Computed values

DFT (r2SCAN) predicts that tetragonal Sr2ScCrAsO3 [No. 129] has a Sr 4d PDOS at EF (states/eV/Sr atom) of 0.046, a Sc 3d PDOS at EF (states/eV/Sc atom) of 0.010, a Cr 3d PDOS at EF (states/eV/Cr atom) of 1.05, an As 4s PDOS at EF (states/eV/As atom) of 0.020, an As 4p PDOS at EF (states/eV/As atom) of 0.51 and an O 2p PDOS at EF (states/eV/O atom) of 0.014.
DFT (r2SCAN) predicts that monoclinic MnPS [No. 14] has a Mn 3d PDOS at EF (states/eV/Mn atom) of 0.31, a P 3p PDOS at EF (states/eV/P atom) of 0.029 and a S 3p PDOS at EF (states/eV/S atom) of 0.022.
DFT (r2SCAN) predicts that tetragonal thorium nickel germanide (ThNi2Ge2) [No. 139] has a Th 6d PDOS at EF (states/eV/Th atom) of 0.51, a Th 5f PDOS at EF (states/eV/Th atom) of 0.22, a Ni 3d PDOS at EF (states/eV/Ni atom) of 0.55, a Ge 4s PDOS at EF (states/eV/Ge atom) of 0.034 and a Ge 4p PDOS at EF (states/eV/Ge atom) of 0.23.
DFT (r2SCAN) gives tetragonal strontium copper antimonide (Sr2Cu6Sb5) [No. 139] a Sr 4d PDOS at EF (states/eV/Sr atom) of 0.18, a Cu 3d PDOS at EF (states/eV/Cu atom) of 0.095, a Sb 5s PDOS at EF (states/eV/Sb atom) of 0.025 and a Sb 5p PDOS at EF (states/eV/Sb atom) of 0.32.
DFT (r2SCAN) predicts that tetragonal intermetallic Ca2AgAu3Sn4 [No. 115] has a Ca 3d PDOS at EF (states/eV/Ca atom) of 0.27, an Ag 4d PDOS at EF (states/eV/Ag atom) of 0.081, an Au 5d PDOS at EF (states/eV/Au atom) of 0.095, a Sn 5s PDOS at EF (states/eV/Sn atom) of 0.060 and a Sn 5p PDOS at EF (states/eV/Sn atom) of 0.49.
DFT (r2SCAN) predicts that hexagonal intermetallic BaCu2Al3 [No. 191] has a Ba 5d PDOS at EF (states/eV/Ba atom) of 0.42, a Cu 3d PDOS at EF (states/eV/Cu atom) of 0.079 and an Al 3p PDOS at EF (states/eV/Al atom) of 0.36.
DFT (r2SCAN) predicts that orthorhombic calcium platinum germanide (CaPtGe) [No. 62] has a Ca 3d PDOS at EF (states/eV/Ca atom) of 0.26, a Pt 5d PDOS at EF (states/eV/Pt atom) of 0.26, a Ge 4s PDOS at EF (states/eV/Ge atom) of 0.046 and a Ge 4p PDOS at EF (states/eV/Ge atom) of 0.52.
DFT (r2SCAN) predicts that rhombohedral intermetallic Sc4CuAu2Zn [No. 166] has a Sc 3d PDOS at EF (states/eV/Sc atom) of 0.76, a Cu 3d PDOS at EF (states/eV/Cu atom) of 0.088, an Au 5d PDOS at EF (states/eV/Au atom) of 0.094 and a Zn 3d PDOS at EF (states/eV/Zn atom) of 0.011.
DFT (r2SCAN) predicts that CaLaGa [P63/mmc] has a Ca 3d PDOS at EF (states/eV/Ca atom) of 0.052, a La 5d PDOS at EF (states/eV/La atom) of 0.15, a La 4f PDOS at EF (states/eV/La atom) of 0.019, a Ga 4s PDOS at EF (states/eV/Ga atom) of 0.003 and a Ga 4p PDOS at EF (states/eV/Ga atom) of 0.086.
DFT (r2SCAN) gives monoclinic yttrium niobium boride (YNbB3) [No. 11] an Y 4d PDOS at EF (states/eV/Y atom) of 0.44, a Nb 4d PDOS at EF (states/eV/Nb atom) of 0.42 and a B 2p PDOS at EF (states/eV/B atom) of 0.076.
DFT (r2SCAN) predicts that La3Mg2Pd4 [C2/m] has a La 5d PDOS at EF (states/eV/La atom) of 1.07, a La 4f PDOS at EF (states/eV/La atom) of 0.095 and a Pd 4d PDOS at EF (states/eV/Pd atom) of 0.12.
r2SCAN+rVV10 gives monoclinic SnN2Te2 [No. 12] a Sn 5s PDOS at EF (states/eV/Sn atom) of 0.096, a Sn 5p PDOS at EF (states/eV/Sn atom) of 0.010, a N 2p PDOS at EF (states/eV/N atom) of 0.001, a Te 5s PDOS at EF (states/eV/Te atom) of 0.002 and a Te 5p PDOS at EF (states/eV/Te atom) of 0.53.
DFT (r2SCAN) gives tetragonal intermetallic SrAuAl6 [No. 123] a Sr 4d PDOS at EF (states/eV/Sr atom) of 0.17, an Au 5d PDOS at EF (states/eV/Au atom) of 0.024 and an Al 3p PDOS at EF (states/eV/Al atom) of 0.19.
DFT (r2SCAN) predicts that orthorhombic intermetallic TiNb [No. 51] has a Ti 3d PDOS at EF (states/eV/Ti atom) of 1.32 and a Nb 4d PDOS at EF (states/eV/Nb atom) of 1.08.
DFT (r2SCAN) gives tetragonal europium gold silicide (EuAu2Si2) [No. 139] a Eu 5d PDOS at EF (states/eV/Eu atom) of 0.38, a Eu 4f PDOS at EF (states/eV/Eu atom) of 0.98, an Au 5d PDOS at EF (states/eV/Au atom) of 0.095 and a Si 3p PDOS at EF (states/eV/Si atom) of 0.27.
DFT (r2SCAN) gives orthorhombic calcium platinum silicide (Ca3Pt4Si4) [No. 71] a Ca 3d PDOS at EF (states/eV/Ca atom) of 0.32, a Pt 5d PDOS at EF (states/eV/Pt atom) of 0.27 and a Si 3p PDOS at EF (states/eV/Si atom) of 0.56.